DFT results

1. Ga6NbTi [P4/mmm]: DFT-HSE06 conventional cell volume (8 atoms) 124.9 Å³, volume per atom 15.61 Å³